BaZnMn2F8 (P2/m)
functional: r2SCAN+U
bulk modulus: 54 GPa

Sc5O5N (C2/m)
functional: r²SCAN
bulk modulus: 180 GPa

Sr2Pd3PtGa4 (P-4m2)
functional: r²SCAN
bulk modulus: 90 GPa

BaCdSiS4 (Ama2)
functional: r2SCAN+rVV10
bulk modulus: 39 GPa

Sr4MoO6 (C2/c)
functional: r2SCAN+U
bulk modulus: 102 GPa

Cs4InI5 (R-3m)
functional: r2SCAN+rVV10
bulk modulus: 16 GPa

Pd6PtGa2 (Fmmm)
functional: r²SCAN
bulk modulus: 177 GPa

Sr6Si2O (P21/c)
functional: r²SCAN
bulk modulus: 29 GPa

FeAsP (Pmn2_1)
functional: r²SCAN
bulk modulus: 167 GPa

ordered Sr0.5Ca0.5 (Pmmn)
functional: r²SCAN
bulk modulus: 14 GPa

NaCrV4O12 (P-1)
functional: r2SCAN+U
bulk modulus: 75 GPa

Sr3Ag2Ga4 (C2/m)
functional: r²SCAN
bulk modulus: 33 GPa

AlP3 (R-3m)
functional: PET-MAD-S 1.6 (machine-learned potential)
bulk modulus: 81 GPa

Zr9O10 (Amm2)
functional: r²SCAN
bulk modulus: 212 GPa

Cr6Ga2GeCN2 (R-3m)
functional: r²SCAN
bulk modulus: 135 GPa

Sr6MnN5 (P6_3/mcm)
functional: r²SCAN
bulk modulus: 68 GPa

ordered Hf0.5Ti1.5C (P-3m1)
functional: PBEsol
bulk modulus: 138 GPa

Ca5Ge3 (I4/mcm)
functional: r²SCAN
bulk modulus: 41 GPa

ZnNi3O7 (R-3)
functional: r2SCAN+U
bulk modulus: 123 GPa

Sr4Mg3Rh2 (C2/m)
functional: r²SCAN
bulk modulus: 27 GPa

Hf(BH4)4 (P-43m)
functional: r2SCAN+rVV10
bulk modulus: 8 GPa

Sc3ZrCu2 (P4/mmm)
functional: r²SCAN
bulk modulus: 83 GPa

FeV3O8 (Cm)
functional: r2SCAN+U
bulk modulus: 155 GPa

Mn4(C2O4)(PO4)2·2H2O (P2_1/c)
functional: r2SCAN+U+rVV10
bulk modulus: 67 GPa